According to r2SCAN+rVV10, Ca4IrO6 (R-3c) (remark: the magnetic order is undecided) has a magnetic moment of 1.00 μB per formula unit.

According to SCAN+rVV10, karelianite (V2O3) (remark: other calculations of this phase find no net moment) has a magnetic moment of 4.0 μB per formula unit.

According to HSEsol, MgGa2Te2Se2 (C2) has a magnetic moment of 0.00 μB per formula unit.

According to DFT-LDA, MnAsSe (P2_1/c) has a magnetic moment of 0.91 μB per formula unit.

According to r2SCAN meta-GGA, SbO(PO4) (C2/c) has a magnetic moment of 0.00 μB per formula unit.

According to r2SCAN+rVV10, Cs4PtAs2 (R-3m) has a magnetic moment of 0.00 μB per formula unit.

At the r2SCAN+rVV10 level, CrSnS3 (R-3) (remark: the magnetic order is undecided) shows a magnetic moment of 0.00 μB per formula unit.

At the HSE12s level, FeIr5 (Cm) (remark: other calculations of this phase find no net moment) shows a magnetic moment of 5.59 μB per formula unit.

According to r2SCAN meta-GGA, GdPt2InSi (P4/nmm) has a magnetic moment of 0.00 μB per formula unit.

According to r2SCAN+rVV10, C6H8Mn3O10P2 (P21/c) has a magnetic moment of 5.00 μB per formula unit.

According to rVV10+SOC, PuOs2Ge2 (I4/mmm) (remark: another spin order may be lower) has a magnetic moment of 4.63 μB per formula unit.

According to PBEsol+SOC, Mn2NiMoO6 (R3) (remark: doubtful) has a magnetic moment of 7.21 μB per formula unit.

At the r2SCAN meta-GGA level, Ba2Ag2Sn (Immm) shows a magnetic moment of 0.00 μB per formula unit.

According to revPBE+D3, CaMn2O4 (Pbcm) (remark: in its own antiferromagnetic order) has a magnetic moment of 0.00 μB per formula unit.

According to mBEEF, Ni3AgCu4 (P2/m) (remark: another spin order may be lower) has a magnetic moment of 1.42 μB per formula unit.

At the r2SCAN+D3 level, A15 V3Sn (remark: in its own antiferromagnetic order) shows a magnetic moment of 0.00 μB per formula unit.